DFT results

compound & space group & case & method & remark & result \\
\hline
Pu2C3-type Y$_{2}$C$_{3}$(110) on full-Heusler Co$_{2}$MnAl(110) & - & - & r2SCAN+rVV10 & - & work of separation 2.74 J m⁻²; shortest interatomic distance across the interface 2.03 Å; contact potential difference -1.71 eV \\
B1 Cd1 & R$\bar{3}$m, no. 166 & fixed MgB cell & DFT (PBEsol) & - & theoretical E$_{gap}$ 0.00 eV \\
Cl2 Cr1 Cs2 I2 & Cmce, no. 64 & - & r2SCAN+U+rVV10 & - & T$_{C}$ 78 K; magnetic transition temperature from mean-field theory (MFT) 184 K; paramagnetic Curie temperature θ$_{p}$ 184 K; magnon bandwidth W 47 meV \\
molysite (FeCl$_{3}$) & - & (10$\bar{1}$4) face, outermost layer Cl, subsurface FeCl$_{2}$ & r2SCAN+U+rVV10 & - & atom-projected moment m of the Fe atoms closest to the surface 3.90 μ_B \\
Cr1 Mo1 O3 & R$\bar{3}$, no. 148 & calculated at 600 K & r2SCAN+U & - & phonon frequency below which 50% of the heat is carried 80 cm-1; phonon frequency below which 90% of the heat is carried 184 cm-1 \\
C1 Hf2 N2 Zr1 & I4/mmm, no. 139 & - & DFT (PBEsol) & - & ab-plane ρ × λ 8.591 10⁻¹⁶ Ω m²; ρλ along the c-axis 18.92 10⁻¹⁶ Ω m²; ν (Hill average) 0.218; v$_{L}$ (polycrystal) 6.708 km s⁻¹; aggregate shear-wave velocity V$_{S}$ 4.026 km s⁻¹; Debye temperature Θ$_{D}$ from the average sound velocity 581.7 K \\
Al1 B1 Ba1 F2 O3 & P$\bar{6}$2c, no. 190 & calculated at 600 K & DFT (r2SCAN) & - & lattice thermal conductivity κ$_{L}$ 1.7 W/(m·K); isotopically pure κ$_{ph}$ 1.7 W/(m·K); lattice thermal conductivity of a polycrystal with 100 nm grains 1.5 W/(m·K); phonon thermal diffusivity 0.56 mm²/s; volumetric heat capacity at constant volume 3.00 MJ/(m³ K); heat-capacity-weighted relative anharmonic linewidth (% of phonon frequency) 5.5 \\
La5Sn2N2 & P4/mmm & - & r2SCAN+rVV10 & - & ħω_p (intraband, unscreened) 2.17 eV; minimum unscreened plasma energy over polarizations 1.43 eV; first (lowest) plasmon energy 11.37 eV; solar-weighted absorptance of an optically thick sample 59 %; T$_{vis}$ of a 10 nm film 30 %; bandwidth of hyperbolic dispersion 0.00 eV \\
Bi1 Co1 Ti1 & F$\bar{4}$3m, no. 216 & - & DFT (r2SCAN) & - & most intense Raman peak 239 cm-1; percentage share of the strongest Raman line in the spectrum's area 83; Raman efficiency (strongest line) 12000 ×10⁻⁹ per cm per sr; spectrally integrated Raman efficiency (all bands) 14000 ×10⁻⁹ per cm per sr; mean optical dielectric constant 20.41 \\
6H-perovskite Ba$_{3}$YRu$_{2}$O$_{9}$ & - & - & r2SCAN + SOC & - & MAE per unit volume -2.86 MJ/m³; MCA energy -2.0 meV per magnetic atom \\
Na2 O4 Si1 Zn1 & Pna2$_{1}$, no. 33 & - & DFT (r2SCAN) & - & lattice vibrational free energy at 50 K 71 meV/atom; lattice vibrational free energy at 100 K 69 meV/atom; lattice vibrational free energy at 200 K 59 meV/atom; lattice vibrational free energy at 298 K 42 meV/atom; lattice vibrational free energy at 600 K -47 meV/atom; lattice vibrational free energy at 1000 K -218 meV/atom \\
C11H13NO & P21 & - & r2SCAN+rVV10 shifted to the HSE06 gap & - & E$_{onset}$ (direct absorption, α = 1/μm) 4.93 eV; theoretical optical absorption onset relative to E$_{g}$ 0.20 eV; E$_{onset}$ (direct absorption, α = 10/μm) 5.08 eV; direct absorption coefficient at 589 nm 0.00 per μm; η$_{max}$ of an ideal 0.5 μm thick solar cell (direct transitions only) 0.0 % \\
Co1 O6 Pb2 Te1 & R$\bar{3}$, no. 148 & - & r2SCAN+U & has imaginary modes & wavenumber of the most imaginary phonon mode -22 cm-1; phonon cut-off frequency ν$_{max}$ 708 cm-1 \\
Y2CN2O2 & P63/mmc & +2.25% uniaxial strain along [0001], other dimensions held & DFT (PBEsol) & - & ε(0) 12.5 \\
Co1 Hf2 Pd1 & C2/m, no. 12 & - & DFT (r2SCAN) & - & net magnetic moment μ 0.00 μB/atom \\
As2 Fe3 Ti2 & R3m, no. 160 & - & DFT (r2SCAN) & - & elastic tensor component C$_{11}$ 368 GPa; elastic tensor component C$_{12}$ 129 GPa; elastic tensor component C$_{13}$ 129 GPa; elastic tensor component C$_{33}$ 348 GPa; elastic tensor component C$_{44}$ 110 GPa; elastic tensor component C$_{14}$ 6.0 GPa \\
Ba2 Ce1 O6 Tc1 & Fm$\bar{3}$m, no. 225 & - & DFT (r2SCAN) & - & Tc 4d PDOS per atom integrated over occupied states 4.7; occupied Tc 4d band center relative to the valence band maximum -3.60 eV; O 2p PDOS per atom integrated over occupied states 4.9; occupied O 2p band center relative to the valence band maximum -3.51 eV \\
S3 Se4 Si1 Y8 & R$\bar{3}$m, no. 166 & (0001) face, outermost layer half a plane of Se, subsurface 4 Y & DFT (r2SCAN) & - & work function Φ 4.51 eV \\
C$_{18}$H$_{18}$Br$_{2}$O$_{10}$ & P$\bar{1}$, no. 2 & - & r2SCAN+rVV10 & - & hole eff. mass (a direction) 1.9 m_0; effective hole mass along a direction tilted 12° from the c axis 50 m_0 \\
Ca1 La1 Pd2 & Fm$\bar{3}$m, no. 225 & - & DFT (r2SCAN) & - & shortest Ca–Pd distance 3.11 Å; shortest La–Pd distance 3.11 Å \\
Cd1 Pb2 S3 & Imm2, no. 44 & (100) face, 8.4 Å thick film & DFT (PBEsol) & - & surface ionization potential 4.76 eV \\
Cd4TaNb3O14 & R-3m & - & DFT (r2SCAN) & - & net magnetic moment μ 0.00 μB/atom \\
Br6 In1 Pb1 Y1 & P$\bar{3}$1c, no. 163 & - & r2SCAN+rVV10 & - & hull distance 36 meV/atom; cohesive energy 3.54 eV per atom; volumetric mass density 4.49 g/cm^3; E$_{form}$ (SOC) -1.399 eV per atom \\
NaAuO & I4/mmm & - & DFT (r2SCAN) & - & electron effective mass 0.57 m_0 \\